Simulation summary

| compound | symmetry | method | net magnetic moment [μB/formula unit] |
|---|---|---|---|
| Ta4ZnB | P4/mcc | PBEsol | 0.00 |
| Li5PbGa3F18 | P321 | r2SCAN+rVV10 | 0.00 |